We ran r²SCAN on NO₂Zr₆ (space group #58) and found that its number of interstitial electrons per formula unit is 0.24.
When AgBr₁₂Cu₅ (space group #2) is calculated with r2SCAN+U+rVV10, the magnetization M is 0.0 μB/atom.
We ran r2SCAN+rVV10 on melt-quenched amorphous 85ZrO₂-15HfO₂ (mol%) (remark: a learned potential made the glass) and found that its electronic dielectric constant is 4.64 and its ε_static is 21.8.
When Hf6PtBi2 (space group P-62m) is calculated with r²SCAN, the Hf 5d projected DOS at the Fermi level (states/eV per Hf atom) is 0.65, the Pt 5d projected DOS at the Fermi level (states/eV per Pt atom) is 0.18, the Bi 6s projected DOS at the Fermi level (states/eV per Bi atom) is 0.006 and the Bi 6p projected DOS at the Fermi level (states/eV per Bi atom) is 0.047.
When O₈Pb₆Si (space group #216) (on the lattice of Sn6SiO8) is calculated with HSE06, the mean nearest-neighbour (NN) spacing is 1.985 Å and the Pb-site bond length averaged over the 2 nearest neighbours is 2.160 Å.
When LaNi2Ga (space group Pmma) is calculated with r²SCAN, the n(Ga 4s) per atom summed over filled states is 1.2, the centre of gravity of the occupied Ga 4s states with respect to the Fermi energy is -6.68 eV, the n(Ga 4p) per atom summed over filled states is 2.2 and the centre of gravity of the occupied Ga 4p states with respect to the Fermi energy is -2.49 eV.
We ran r²SCAN on ScAgAl (space group P63/mmc) and found that its unscreened Drude plasma energy is 5.08 eV, its smallest principal Drude plasma energy ħω_p is 4.07 eV, its ħω of the lowest plasmon is 6.56 eV, its Q_LSP (−ε′/ε″) at 633 nm is 0.57, its opaque-surface solar absorptance α_sol is 43 % and its T_vis of a 10 nm film is 42 %.
When NiPtZr₄ (space group #123) is calculated with HISS, the computed VBM–CBM gap is 0.0 eV.
When the point defect N_Se in AgCdCuSe₄Si (space group #82) is calculated with HSE06 (remark: further charges may be stable), the (-/0) defect level above the top of the valence band is 0.34 eV and the (-/0) defect level below the bottom of the conduction band is 1.03 eV.
When Ca2Ni3SnGe (space group Pmma) is calculated with r²SCAN (remark: metallic, and in good metals electrons carry most of the heat), the bulk-to-shear modulus ratio is 1.99, the speed of sound (longitudinal) is 4.82 km/s, the transverse acoustic velocity is 2.64 km/s, the mean acoustic wave velocity is 2.95 km/s, the T_Debye is 328 K and the minimum lattice thermal conductivity is 0.79 W/m·K.
When NiVO4 (space group Imma) is calculated with r2SCAN+U, the AFM–PM transition temperature TN is 17 K, the mean-field estimate of the ordering temperature is 30 K, the Curie–Weiss temperature is -22 K, the energy width of the spin-wave spectrum is 16 meV, the maximum magnon velocity v_max is 8.7 km/s and the minimum spin-wave velocity is 2.1 km/s.
We ran SOGGA on Hg₂MgS₃ (space group #9) (remark: doubtful: it includes the strain energy of another functional's geometry) and found that its E_f is -0.5 eV/atom.
We ran r2SCAN+rVV10 on RbBi2 (space group Fd-3m) and found that its incompressibility is 34 GPa.
We ran r²SCAN on a random alloy of Cr0.75Mn0.25B4 (space group Pnnm) and found that its mean magnitude of ms(Cr) inside atomic spheres is 0.10 Bohr magnetons and its mean magnitude of ms(Mn) inside atomic spheres is 0.44 Bohr magnetons.
We ran r²SCAN on the (201) face of CoGeLuO₅ (space group #55) (no spin) and found that its surface ionization energy is 5.4 eV.
We ran r2SCAN+rVV10 on PtSTe (space group #12) and found that its product of resistivity and electron mean free path along the least favourable axis is 70.9 ×10⁻¹⁶ Ω m².